Q: What does r²SCAN give for trigonal SbGaN2 (P-3m1, No. 164)?
A: The volume of the conventional unit cell (12 atoms) is 164.5 Å³ and the volume per atom is 13.71 Å³.